With r2SCAN, we obtain for SrMgAlSn2 [I-4m2, tetragonal] a 400–700 nm absorption cross section per volume of a sphere in water in the small-particle limit of 9.9 μm²/μm³ and a 700–1350 nm absorption cross section per volume of a sphere in water in the small-particle limit of 4.6 μm²/μm³.

Calculations on TaCoAs [P-62m, hexagonal] with r2SCAN yield a 400–700 nm absorption cross section per volume of a sphere in water in the small-particle limit of 12 μm²/μm³ and a 700–1350 nm absorption cross section per volume of a sphere in water in the small-particle limit of 4.4 μm²/μm³.

Calculations on AgIn5 [P4/mmm, tetragonal] with r2SCAN yield a 400–700 nm absorption cross section per volume of a sphere in water in the small-particle limit of 4.2 μm²/μm³ and a 700–1350 nm absorption cross section per volume of a sphere in water in the small-particle limit of 1.0 μm²/μm³.

Calculations on Sr2Au5Ga4 [Fmmm, orthorhombic] with r2SCAN yield a 400–700 nm absorption cross section per volume of a sphere in water in the small-particle limit of 23 μm²/μm³ and a 700–1350 nm absorption cross section per volume of a sphere in water in the small-particle limit of 4.1 μm²/μm³.

With r2SCAN, we obtain for SrPdZnGa [R3m, rhombohedral] a 400–700 nm absorption cross section per volume of a sphere in water in the small-particle limit of 39 μm²/μm³ and a 700–1350 nm absorption cross section per volume of a sphere in water in the small-particle limit of 4.6 μm²/μm³.

Calculations on ScAgSn [F-43m, cubic] with r2SCAN yield a 400–700 nm absorption cross section per volume of a sphere in water in the small-particle limit of 11 μm²/μm³ and a 700–1350 nm absorption cross section per volume of a sphere in water in the small-particle limit of 2.6 μm²/μm³.

With r2SCAN, we obtain for Zr4Pt2In5 [P2/m, monoclinic] a 400–700 nm absorption cross section per volume of a sphere in water in the small-particle limit of 13 μm²/μm³ and a 700–1350 nm absorption cross section per volume of a sphere in water in the small-particle limit of 4.4 μm²/μm³.

Calculations on Mg5AgIn6 [Immm, orthorhombic] with r2SCAN yield a 400–700 nm absorption cross section per volume of a sphere in water in the small-particle limit of 5.6 μm²/μm³ and a 700–1350 nm absorption cross section per volume of a sphere in water in the small-particle limit of 2.9 μm²/μm³.